Crystal; Space group; Method; Result
YZrPb; P4/nmm, #129; DFT-r2SCAN; "unit cell volume 161.4 Å³; number of formula units Z 2"
BaCa2LaRu; P4/mmm; DFT-r2SCAN; "conventional cell volume 186.7 Å³; number of atoms in the cell 5; volume per atom 37.34 Å³"
W₂S₃Se; Cm, #8; optB88-vdW; "unit cell volume 228.9 Å³; number of formula units Z 2; volume per atom 19.08 Å³"
BaAl₂ZrO₆; R32, #155; rigid-ion Morse (force field); "unit-cell volume (hexagonal axes) 327.8 Å³; number of formula units Z 3; volume per atom 10.93 Å³"
LiHoTe2; I41/amd; DFT-r2SCAN; "unit cell volume (16 atoms) 458.4 Å³; volume per atom 28.65 Å³"
orthorhombic tritantalum pentanitride; -; DFT-r2SCAN; unit cell volume (Z = 4) 411.1 Å³
Ba₂LuBiO₆; R3̄, #148; DFT-HSE06; "unit cell volume (hexagonal axes) 464.1 Å³; number of atoms in the cell 30"
CsCaSbBr₆; P312, #149; PET-OMAD-S (machine-learned potential); "cell volume 371.4 Å³; number of atoms in the cell 9; volume per atom 41.26 Å³"